YScO4 (space group Cm) / r²SCAN / shortest distance from Y to its first shell of neighbours: 2.206 Å / longest distance from Y to its first shell of neighbours: 2.374 Å